First-principles data

At the r2SCAN level, Ca₃AgAl₃Si₂ (P6̄2m) shows a density of states at the Fermi energy of 0.19 per eV per atom. According to r2SCAN+U, La₇AgMn₈O₂₄ (Pm3̄m) has a magnetic polarization J of 0.75 T and a DOS spin polarization at E_F of 100 %. At the r2SCAN with HSE06 band edges level, an aluminum-on-zirconium substitution (Al_Zr) in Na₂Cu₂ZrS₄ (C2/m) shows a number of unpaired electrons per defect of charge 0 of 1 and a number of unpaired electrons per defect of charge -1 of 0.00. According to GW (G0W0@r2SCAN), Sr4PdO6 (R-3c) has a calculated band gap E_g of 3.71 eV. According to r2SCAN, MnPt₅ (P4/mmm) has a Fermi-level DOS including spin-orbit effects of 1.09 per eV per atom and an E_coh with spin-orbit coupling of 5.09 eV/atom. At the r2SCAN+rVV10 level, BaLu₂Te₄ (Pnma) (temp. 300 K) shows a 3rd-order/2nd-order force ratio in percent for thermal displacements with classical statistics of 19, a percentage share of four-phonon interactions in the scattering of heat-conducting phonons of 6 and a percentage of κ_lat carried by phonon coherences of 9. At the Eliashberg theory (on r2SCAN's linear response, with PBEsol's spin-orbit correction) level, ScHfN₂ (R3̄m) shows a r2SCAN electronic specific heat coefficient γ, including any spin-orbit correction of 2.95 mJ/(mol K²), an anisotropic Eliashberg Tc with the r2SCAN functional (incl. SOC correction, if any) of 1.5 K, an electron-phonon coupling constant of 0.44, a r2SCAN-based isotropic Migdal–Eliashberg critical temperature corrected for spin-orbit interaction where applicable of 1.3 K, a defect-free London length λ_L calculated with r2SCAN, including the spin-orbit correction if any of 35 nm and a ξ_clean (r²SCAN, incl. spin-orbit coupling correction, if any) of 689 nm. At the r2SCAN level, strontium nitride fluoride (Sr₂NF) (R3̄m) (temp. 300 K) shows a 3rd-order/2nd-order force ratio in percent for thermal displacements with classical statistics of 17, a percentage share of four-phonon interactions in the scattering of heat-conducting phonons of 21 and a percentage of κ_lat carried by phonon coherences of 10.